Compound; Space group; Theory; Conventional cell volume (Z = 1) [Å³]
triclinic Hf3O12Y4; P-1, #2; r²SCAN; 249.7